- ordered Hf₀.₂₅Zr₀.₇₅O₂ (space group No. 2), interstitial lithium: r2SCAN, against HSE06's band edges defect donor level below the conduction band edge 0.52 eV, depth of the deepest CTL from the closest band edge 0.52 eV
- Zn2SnSiP4 (space group I-4), interstitial Zn: r2SCAN, against HSE06's band edges defect donor level below the conduction band edge 0.65 eV, depth of the deepest CTL from the closest band edge 0.65 eV
- BeGeAsP (space group No. 9), substitutional manganese impurity at the germanium site: r2SCAN, against HSE06's band edges defect donor level below the conduction band edge 1.28 eV, acceptor level position above Ev 0.53 eV, depth of the deepest CTL from the closest band edge 0.53 eV
- alpha-Si₃N₄, substitutional carbon impurity at the nitrogen site: r2SCAN, against HSE06's band edges defect donor level below the conduction band edge 4.85 eV, depth of the deepest CTL from the closest band edge 2.72 eV, acceptor level position above Ev 2.72 eV, classical capture barrier height in the configuration coordinate diagram 2.04 eV, E_peak of the acceptor emission 2.59 eV
- ZnAs2O4 (space group P21/c), N on O's site: r2SCAN+rVV10, against HSE06's band edges defect donor level below the conduction band edge 4.51 eV, acceptor level position above Ev 2.14 eV, depth of the deepest N level 2.14 eV
- TeS₂ (space group No. 166), interstitial silver: a hydrogen-like model (on r2SCAN+rVV10's band mass) (remark: a hydrogen-like estimate) defect donor level below the conduction band edge 0.00 eV
- Cu₂Mg₂Ca₃P₄ (space group No. 164), interstitial aluminum: r2SCAN, against HSE06's band edges defect donor level below the conduction band edge 0.28 eV, acceptor level position above Ev 0.68 eV, depth of the deepest CTL from the closest band edge 0.28 eV
- ordered In₀.₇₅Al₀.₂₅As (space group No. 215), interstitial silver: a hydrogen-like model (on r2SCAN+rVV10's band mass) (remark: a hydrogen-like estimate) defect donor level below the conduction band edge 0.01 eV, depth of the deepest CTL from the closest band edge 0.01 eV